## SnMoO4 in Cmmm, no. 65
r2SCAN results
unit cell volume (12 atoms): 142.0 Å³
volume per atom: 11.83 Å³

## chalcopyrite silver aluminum disulfide in I-42d, no. 122
LDA results
unit-cell volume: 325.2 Å³
number of formula units Z: 4
volume per atom: 20.33 Å³

## ThAsTe in P4/nmm, no. 129
r2SCAN results
unit cell volume (6 atoms): 166.0 Å³

## wurtzite InSb in P63mc
PET-OMAD-S (machine-learned potential) results
cell volume V (Z = 2): 138.4 Å³

## FeIrGeAs in P2_1/m, no. 11
r2SCAN results
volume of the unit cell: 118.8 Å³
number of atoms in the cell: 8

## palladium(II) sulfide in Fm-3m, no. 225
MACE-MPA-0 (machine-learned potential) results
volume of the conventional unit cell (Z = 4): 129.9 Å³

## AgRuNi2C in P4/mmm
PBEsol results
unit-cell volume (Z = 1): 57.90 Å³

## MnHg3S2Te2 in R-3m, no. 166
r2SCAN results
unit cell volume (hexagonal axes): 570.0 Å³
number of formula units Z: 3

## TaMo4 in I4/mmm, no. 139
r2SCAN results
unit cell volume: 160.7 Å³
number of atoms in the cell: 10

## ordered In0.75Ga0.25As0.25Sb0.75 in R3m, no. 160
r2SCAN results
cell volume V (hexagonal axes): 766.9 Å³
number of atoms in the cell: 24

## HfWNb2O8 in Cmm2, no. 35
PET-OMat-S (machine-learned potential) results
unit cell volume: 302.4 Å³
number of formula units Z: 2

## Ca2ZnAl6 in C2/m
HSE06 results
unit cell volume (18 atoms): 365.3 Å³
volume per atom: 20.30 Å³